{"formula": "V5Cr", "sg": "No. 65", "xc": "DFT (r2SCAN)", "cell volume V (Z = 2) [Å³]": 156.4}
{"formula": "Na6Ru3O10", "sg": "No. 5", "xc": "DFT (r2SCAN)", "unit cell volume [Å³]": 446.9, "number of atoms in the cell": 38}
{"formula": "Y5Rh2O12", "sg": "C2/m", "xc": "DFT (r2SCAN)", "cell volume [Å³]": 497.0, "number of formula units Z": 2, "volume per atom [Å³]": 13.08}
{"formula": "AgCu4PdSn2", "sg": "No. 160", "xc": "DFT (PBEsol)", "unit cell volume (hexagonal axes) [Å³]": 361.0, "number of formula units Z": 3}
{"formula": "FeCo3", "sg": "No. 71", "xc": "DFT (r2SCAN)", "unit-cell volume [Å³]": 178.9, "number of formula units Z": 4, "volume per atom [Å³]": 11.18}
{"formula": "Ca2CuH5", "sg": "No. 40", "xc": "r²SCAN+rVV10", "volume of the conventional unit cell (Z = 4) [Å³]": 363.2}
{"formula": "ZnNiCr4Se8", "sg": "No. 216", "xc": "DFT (r2SCAN)", "cell volume [Å³]": 1147, "number of formula units Z": 4}
{"formula": "CdZnS2", "sg": "P63mc", "xc": "PET-MAD-S 1.6 (machine-learned potential)", "unit cell volume [Å³]": 178.9, "number of formula units Z": 2}
{"formula": "BaSrO2", "sg": "No. 123", "xc": "DFT (PBE)", "unit cell volume [Å³]": 79.48, "number of formula units Z": 1, "volume per atom [Å³]": 19.87}
{"formula": "BeTe", "sg": "No. 136", "xc": "DFT-LDA", "unit cell volume [Å³]": 180.4, "number of atoms in the cell": 8}
{"formula": "Mg5ZnS4Te2", "sg": "No. 156", "xc": "DFT (PBEsol)", "conventional cell volume [Å³]": 301.9, "number of formula units Z": 1}
{"formula": "BiV3O6", "sg": "No. 14", "xc": "r²SCAN+U+rVV10", "cell volume (Z = 8) [Å³]": 902.4, "volume per atom [Å³]": 11.28}
{"formula": "KSnH", "sg": "No. 40", "xc": "AM05", "volume of the conventional unit cell [Å³]": 334.0, "number of formula units Z": 4}
{"formula": "NaCu3O2", "sg": "No. 72", "xc": "r²SCAN+U", "unit-cell volume [Å³]": 306.2, "number of atoms in the cell": 24}
{"formula": "IrSiAs", "sg": "No. 31", "xc": "DFT (r2SCAN)", "unit cell volume [Å³]": 97.68, "number of atoms in the cell": 6, "volume per atom [Å³]": 16.28}
{"formula": "cubic ZnZrF6", "xc": "DFT (PBE)", "volume of the unit cell (32 atoms) [Å³]": 541.8}
{"formula": "cubic InN", "xc": "DFT (r2SCAN)", "volume of the unit cell (Z = 4) [Å³]": 125.0, "volume per atom [Å³]": 15.62}
{"formula": "In6P3Sb2As", "sg": "Cm", "xc": "MACE-MPA-0 (machine-learned potential)", "conventional cell volume (24 atoms) [Å³]": 720.6}
{"formula": "AlBN2", "sg": "No. 115", "xc": "DFT (r2SCAN)", "volume of the conventional unit cell [Å³]": 32.28, "number of formula units Z": 1}
{"formula": "MgVIr4Ga2", "sg": "No. 123", "xc": "BEEF-vdW", "volume of the unit cell [Å³]": 115.3, "number of atoms in the cell": 8, "volume per atom [Å³]": 14.42}
{"formula": "TaPt3", "sg": "No. 59", "xc": "r²SCAN+rVV10", "unit cell volume [Å³]": 123.5, "number of formula units Z": 2, "volume per atom [Å³]": 15.44}
{"formula": "Hf8Ru3Ni", "sg": "No. 123", "xc": "DFT (r2SCAN)", "conventional cell volume [Å³]": 219.6, "number of atoms in the cell": 12}
{"formula": "Au5Cd", "sg": "P-62m", "xc": "SevenNet-l3i5 (machine-learned potential)", "unit cell volume (Z = 1) [Å³]": 111.2}
{"formula": "V4TiC5", "sg": "R-3m", "xc": "DFT (r2SCAN)", "conventional cell volume (hexagonal axes, 30 atoms) [Å³]": 273.7}
{"formula": "PdPt3In4", "sg": "No. 229", "xc": "HISS+SOC", "cell volume V (Z = 2) [Å³]": 278.0}
{"formula": "C4H16Ga2MnN4S4", "sg": "No. 15", "xc": "r²SCAN+rVV10", "unit cell volume (124 atoms) [Å³]": 1302}
{"formula": "Al2O3", "sg": "R3m", "xc": "MACE-MPA-0 (machine-learned potential)", "unit cell volume (hexagonal axes, Z = 3) [Å³]": 139.5}
{"formula": "InGaSb2", "sg": "P3m1", "xc": "DFT (PBEsol)", "unit cell volume (4 atoms) [Å³]": 125.5, "volume per atom [Å³]": 31.37}
{"formula": "YOBr", "sg": "P4/nmm", "xc": "HSE06+D3", "cell volume [Å³]": 124.5, "number of formula units Z": 2, "volume per atom [Å³]": 20.75}
{"formula": "BaZnSb2", "sg": "No. 139", "xc": "DFT (r2SCAN)", "cell volume (16 atoms) [Å³]": 486.5}
{"formula": "ullmannite-type IrSbSe", "xc": "MACE-MPA-0 (machine-learned potential)", "cell volume (Z = 4) [Å³]": 244.6}
{"formula": "M'-YTaO4", "sg": "No. 13", "xc": "DFT (PBEsol)", "unit cell volume [Å³]": 145.3, "number of formula units Z": 2}